Computed values

As4S7Sn in P21/m, No. 11 | r2SCAN+rVV10 | E_form: -0.18 eV/atom
AlBaLaO4 in P212121, No. 19 | r²SCAN | ∂Eg/∂p: 29.5 meV/GPa | theoretical change in band gap per unit volumetric strain: -3.33 eV | theoretical hydrostatic deformation potential of the lowest direct gap (dE/d ln V): -3.66 eV | bulk modulus: 113 GPa
AuBiW2O8 in P-1 | HSEsol | frequency of the lowest Γ-point optical mode (negative values denote imaginary frequencies): -38.76 1/cm
AuGaMg2Se4 in I-42m, No. 121 | r²SCAN | r2SCAN gap without SOC: 1.39 eV
Cs2NaNpF6 in Fm-3m | r²SCAN | energy above the convex hull: 16 meV/atom | cohesive energy of the solid: 4.61 eV/atom | mass density: 5.41 g/cm^3 | formation energy per atom including spin-orbit coupling: -3.391 eV/atom
BiNi2O6Sm in R3, No. 146 | r2SCAN+U | average volume per atom: 12.1 Å³/atom
AuO4Sb in C2/c, No. 15, Mössbauer hyperfine parameters of 121Sb | r²SCAN | δIS (Sb, rel. to InSb): 5.60 mm/s | eQV_zz(Sb): 10.76 mm/s | Vzz(Sb): -24.5 ×10²¹ V/m² | quadrupole asymmetry parameter for antimony: 0.25
Ba2CoAgN2 in Pmmm | MACE-MPA-0 (machine-learned potential) | Debye temperature from elastic constants: 230.2 K
ordered Zr0.5Hf0.5GeO4 in Immm, No. 71, external pressure of 5 GPa | HSE06 (remark: without LO-TO splitting) | highest Γ-point phonon frequency: 848 1/cm
Ca2Pd5Zn2In in P4/mbm | r²SCAN | maximum ρλ over the transport axes: 25.9 ×10⁻¹⁶ Ω m²
BiCuSb2 in P-3, No. 147 | r2SCAN+rVV10 | E_form: 0.03 eV/atom
C2RhY in Amm2, No. 38 | LDA (remark: doubtful) | average vF: 3.562 10⁵ m/s
AuIn2 in Fm-3m, No. 225 | optB88-vdW | E_form: -0.23 eV/atom; vs expt.: formation enthalpy = -18 kcal/mol, or -0.26 eV/atom (298.15 K)
AlCuHf in Amm2, No. 38 | r²SCAN | E_form: -0.38 eV/atom
Co3Ga2Ta in P-3m1, No. 164 | PBEsol | resistivity ρ at 300 K: 58.0 μΩ cm
B2Cr2Ir in Pnnm, No. 58 | r²SCAN | normalized volume derivative of the magnetic moment, (V/M)(dM/dV): 1.96 | bulk modulus: 226 GPa
AlInMgSe4 in I-4, No. 82, (110) plane strained biaxially by +1.5% | r²SCAN | frequency of the lowest Γ-point optical mode (negative values denote imaginary frequencies): 69.32 1/cm | mean electronic dielectric constant ε∞: 5.279 | long-wavelength index of refraction (isotropic average): 2.297
C6Cl4Se6Ru2 in C2/m, at 2 GPa | HSE06 | CBM effective mass: 0.75 mₑ
O2Pu2Te in I4/mmm, No. 139 | r²SCAN | shear modulus G: 39 GPa | E: 100 GPa
BiInTe3 in R-3m, No. 166 | r2SCAN+rVV10 | magnetic moment per atom: 0.00 μ_B/atom
Fe2CoPt2Ni3 in Pmmm, -2.25% uniaxial strain along [100], other dimensions held | PBEsol | density of states N(E) averaged over approximately EF ± 0.2 eV: 0.690 states/eV per atom | spin polarisation near the Fermi level: -41.50 % | maximum atom-resolved spin moment: 2.885 μ_B | E_strain: 6.779 meV/atom | tension-positive uniaxial stress: -7.745 GPa
LaNiP in P63/mmc, No. 194 | r²SCAN | pressure coefficient of the highest-frequency mode: 5.9 cm-1/GPa | Grüneisen constant of the highest-frequency vibration: 2.33 | minimum phonon Gruneisen parameter with a low-frequency cutoff of 50 cm-1: 0.4 | modulus of volume elasticity: 111 GPa
AgF6TlV in F-43m, No. 216, (111) plane strained biaxially by -1.5% | r²SCAN | magnetic moment per atom: 0.11 μ_B/atom
K3PaSe4 in Cmmm, No. 65 | r2SCAN+rVV10 | E_form: -1.58 eV/atom